DFT results

Ta2Ni2Ir in P4/mbm was studied in DFT-r2SCAN, where its reflectance (450 nm) equals 50 %, its reflectance (550 nm) equals 50 %, its reflectance (633 nm) equals 51 % and its reflectance (650 nm) equals 52 %.
Within DFT-r2SCAN, PbLaPaO2 in I4mm is found to have a sizes of spin moments (with spin-orbit coupling, Pa) of 0.43 μB and a net spin moment (with spin-orbit coupling) of 0.60 μB per formula unit.
Sr2Pt4GaSi3 in P-4m2 was studied in DFT-r2SCAN, where its electrons per atom (filled shells, Pt 5d) equals 9.1, its band centre from the Fermi level (filled shells, Pt 5d) equals -3.98 eV, its electrons per atom (filled shells, Ga 4s) equals 1.3, its band centre from the Fermi level (filled shells, Ga 4s) equals -6.72 eV, its electrons per atom (filled shells, Ga 4p) equals 2.3 and its band centre from the Fermi level (filled shells, Ga 4p) equals -3.55 eV.
Holes in TlBr2 in Pnna, #52 was studied in HSE06 with spin–orbit coupling, where its highest power factor over relaxation time (300 K) equals 7.4 ×10¹⁰ W/(m K² s), its highest power factor over relaxation time (600 K) equals 9.9 ×10¹⁰ W/(m K² s) and its highest power factor over relaxation time (900 K) equals 9.7 ×10¹⁰ W/(m K² s).
Within DFT-r2SCAN, TaCoNiAl in F-43m, #216 (remark: doubtful: a missing or small moment may come from starting with too little spin, or none) is found to have a bulk modulus of 219 GPa.
Within DFT-PBEsol, BaNb3O8 in P21/m, #11 is found to have a volume of 15.1 Å³ per atom.
SrAuO2 in C2/m (-1.5% uniaxial strain along [010], other dimensions held) was studied in GW (G₀W₀@LDA), where its theoretical band gap equals 3.06 eV.
Within DFT-r2SCAN, HfZrTiNi4As3P in Pm, #6 (under biaxial strain of +2% in the (001) plane, other dimensions fixed) is found to have an energy relative to the unstrained cell of 11.62 meV/atom and a mean in-plane stress, positive in tension of 6.098 GPa.
Within DFT-r2SCAN, Sr2Au4Ga3Ge in P-4m2 is found to have an interband ε2 (3 eV) of 5.8 and an interband ε2 (5 eV) of 6.5.
Within r²SCAN+U, BaZnMn2F8 in P2/m, #10 is found to have a shear modulus of 17.0 GPa, a Young's modulus of 46.2 GPa, a Poisson ratio of 0.36, a density of 4.44 g/cm³, a hydrostatic bulk modulus of 48.2 GPa and a universal anisotropy index of 8.8.
Within DFT-r2SCAN, CaAu6Zn in P4/mmm is found to have a theoretical band gap with spin-orbit coupling of 0.00 eV.
Within DFT-r2SCAN, the ZnO(000-1)/Sr interface is found to have an interface energy of -4.11 J/m².
Within DFT-r2SCAN, Sr4Pt3Cu in Pmm2, #25 is found to have a reflectance (450 nm) of 44 %, a reflectance (550 nm) of 41 %, a reflectance (633 nm) of 41 % and a reflectance (650 nm) of 42 %.
Within mTASK, C16H4F6P2Te2 in P-1, #2 is found to have a theoretical band gap of 1.55 eV.
Within DFT-r2SCAN, Ca3SeO6 in P21/c, #14 is found to have a bulk over shear modulus of 1.86, a longitudinal sound speed of 7.52 km/s, a transverse sound speed of 4.21 km/s, a mean sound speed of 4.69 km/s, a Debye temperature of 608 K and a minimum lattice thermal conductivity of 1.7 W/(m K).
alpha-GeTe was studied in rev-vdW-DF2, where its theoretical least direct gap equals 0.72 eV.
Within DFT-PBEsol, TaRu3Ga2 in P4/mmm, #123 is found to have a formation energy of -0.44 eV per atom.
Within r²SCAN+rVV10 with HSE06 band edges, cubic LaAlO3(110) deposited on trigonal SiO2(10-10) is found to have a valence offset (film less substrate) of 1.81 eV and a conduction offset (film less substrate) of -1.18 eV. Experimentally, the interface of SiO2 with LaAlO3 has a valence band offset of 2.5 eV (LaAlO3's edge is the higher).
Within r²SCAN+rVV10, BPS4 in I222, #23 (T/K = 600) is found to have a cubic forces at classical thermal displacements percent of harmonic of 21, a four phonon percent of heat carrying phonons scattering of 30 and a tunnelling percent of conductivity of 4.
Within r²SCAN+rVV10, AuAlS2 in C2/c, #15 is found to have an energy above hull of 159 meV/atom, a cohesive energy of 4.12 eV/atom, a density of 4.75 g/cm³ and a formation energy with spin-orbit coupling of -0.675 eV/atom.
Sr4LaO(BO3)3 in Cm was studied in DFT-r2SCAN, where its electron density of states mass equals 0.60 m_e, its effective density of conduction states at 300 K equals 1.2e+19 per cm³, its distance to the next conduction band equals 0.78 eV, its hole mass equals 5.1 m_e, its hole density of states mass equals 5.7 m_e and its effective density of valence states at 300 K equals 3.4e+20 per cm³.
ScAl7N8 in Cm was studied in DFT-r2SCAN, where its largest Pockels coefficient equals 1.42 pm/V, its largest n3r equals 14.2 pm/V and its largest n3r over the permittivity along the field equals 1.41 pm/V.
Sr2ScRuO6 in C2/m, #12 was studied in r²SCAN shifted to the HSE06 gap, where its refractive index at long wavelengths equals 2.31, its electronic permittivity equals 5.34, its refractive index at 589 nm equals 2.50, its birefringence at long wavelengths equals 0.039, its birefringence at 589 nm equals 0.077 and its onset of direct absorption at 1 per μm equals 2.86 eV.
Within r²SCAN+U, NaBiMnF6 in P-31c, #163 is found to have a hole mass (in the ab plane) of 14 m_e and a hole mass (along c) of 5.3 m_e.